Simulation summary

When 1T-palladium diselenide (PdSe2) (space group P-3m1, no. 164) (+2% uniaxial strain along [0001]) is calculated with PBEsol+DMFT, the linear specific heat coefficient γ is 3.075 mJ/(mol K²).
When monoclinic Co3Ru7W2 (space group Pm, no. 6) is calculated with PBEsol+DMFT, the linear specific heat coefficient γ is 30.49 mJ/(mol K²).
When PdSn (space group Pnma) is calculated with PBEsol+DMFT, the linear specific heat coefficient γ is 1.108 mJ/(mol K²).
When tetragonal C4NbTa4 (space group I4/m, no. 87) is calculated with PBEsol+DMFT, the linear specific heat coefficient γ is 7.434 mJ/(mol K²).
When hexagonal Hf6MnP2 (space group P-62m, no. 189) is calculated with PBEsol+DMFT, the linear specific heat coefficient γ is 32.130 mJ/(mol K²).
We ran PBEsol+DMFT on trigonal Co7Ni2Rh (space group P3m1, no. 156) and found that its linear specific heat coefficient γ is 178.3 mJ/(mol K²).
We ran PBEsol+DMFT on orthorhombic Ir3Rh (space group Cmmm, no. 65) and found that its linear specific heat coefficient γ is 10.456 mJ/(mol K²).
When tetragonal AlHf4Ni (space group I422, no. 97) is calculated with PBEsol+DMFT, the linear specific heat coefficient γ is 17.550 mJ/(mol K²).
When tetragonal PtTi (space group P4/mmm, no. 123) is calculated with PBEsol+DMFT, the linear specific heat coefficient γ is 5.966 mJ/(mol K²).
We ran PBEsol+DMFT on tetragonal CrIr2 (space group I4/mmm, no. 139) (on the lattice of CrPt2) and found that its linear specific heat coefficient γ is 9.462 mJ/(mol K²).
When monoclinic AuHgNi10 (space group C2/m, no. 12) (+6.75% shear strain between [010] and [100]) is calculated with PBEsol+DMFT, the linear specific heat coefficient γ is 228.2 mJ/(mol K²).
When a (010) thin film of CoIr (about 8 Å thick ({0001} on the underlying hexagonal axes), with Pt for the outermost Co) is calculated with PBEsol+DMFT, the linear specific heat coefficient γ is 11.880 mJ/(mol K²).
When the (10-10) surface of CoIn8 (space group P-62m) (6.7 Å film) is calculated with PBEsol+DMFT, the linear specific heat coefficient γ is 17.919 mJ/(mol K²).
We ran PBEsol+DMFT on cubic GaRu2Ti (space group Fm-3m, no. 225) (on the lattice of TiCo2Ga) and found that its linear specific heat coefficient γ is 7.976 mJ/(mol K²).
We ran PBEsol+DMFT on tetragonal Ni2W (space group I4/mmm, no. 139) and found that its linear specific heat coefficient γ is 4.134 mJ/(mol K²).
We ran PBEsol+DMFT on CoPt2Ni3 (space group Pmmm) (at 4 GPa) and found that its linear specific heat coefficient γ is 76.62 mJ/(mol K²).
We ran PBEsol+DMFT on tetragonal TiGe2 (titanium digermanide) (space group I4/mmm, no. 139) and found that its linear specific heat coefficient γ is 7.362 mJ/(mol K²).
We ran PBEsol+DMFT on Ir2Cu2Rh (space group C2/m) and found that its linear specific heat coefficient γ is 11.420 mJ/(mol K²).
We ran PBEsol+DMFT on triclinic Pd2Pt (space group P-1, no. 2) and found that its linear specific heat coefficient γ is 12.243 mJ/(mol K²).
We ran PBEsol+DMFT on tetragonal AgAl4Co2Ru (space group I4/mmm, no. 139) and found that its linear specific heat coefficient γ is 9.304 mJ/(mol K²).
We ran PBEsol+DMFT on orthorhombic Au5Ru (space group Cmmm, no. 65) and found that its linear specific heat coefficient γ is 25.554 mJ/(mol K²).
We ran PBEsol+DMFT on RuAl3 (space group Pmmn) and found that its linear specific heat coefficient γ is 6.552 mJ/(mol K²).
When CaRuAl2 (space group P4/mmm) (on the lattice of CaRuGa2) is calculated with PBEsol+DMFT, the linear specific heat coefficient γ is 3.608 mJ/(mol K²).
We ran PBEsol+DMFT on the (10-11) surface of Pd2AuSn4 (space group R-3m) (11.2 Å film) and found that its linear specific heat coefficient γ is 4.998 mJ/(mol K²).